Computed values

compound & space group & method & theoretical band gap by G0W0 [eV] \\
\hline
rhombohedral As1 Bi1 Se3 & R3m, No. 160 & G₀W₀@r2SCAN & 0.53 \\